First-principles data

1. Ba2TiSTe2Se in #71: PET-MAD-S 1.6 (machine-learned potential) lowest zone-centre optic mode frequency (negative when imaginary) -77.68 cm⁻¹